- RbTlCuAuI₄ (space group C2): HSE06 cell volume 682.7 Å³, number of atoms in the cell 16
- CaAl₂O₄ (space group P4₁22): r2SCAN unit cell volume (Z = 4) 293.4 Å³